{"formula": "sinoite (Si2N2O)", "case": "+2% [001] uniaxial strain", "xc": "PET-OMat-S+D3(BJ) (machine-learned potential)", "elastic strain energy [meV/atom]": 4.305, "tension-positive uniaxial stress [GPa]": 5.865}
{"formula": "rhombohedral YFeO2", "sg": "R-3m, No. 166", "case": "double counting: following, kelvin: 600", "xc": "PBEsol+DMFT at 600 K, paramagnetic", "paramagnetic bandgap E_g calculated with DMFT [eV]": 1.4, "largest screened local moment along one axis from paramagnetic DMFT [μ_B]": 3.1, "largest DMFT instantaneous local moment m_inst along the spin quantisation axis [μ_B]": 3.14}
{"formula": "cubic Na2CoF4", "sg": "Fd-3m, No. 227", "xc": "r2SCAN+U", "cell volume per atom [Å³ per atom]": 13.1}
{"formula": "monoclinic ordered Na0.5Li0.5BF4", "sg": "P21/c, No. 14", "xc": "r2SCAN0", "calculated minimum vertical gap between the valence and conduction bands [eV]": 12.03, "mass per unit volume [g/cm³]": 2.48, "formation energy with respect to competing phases [meV/atom]": 4}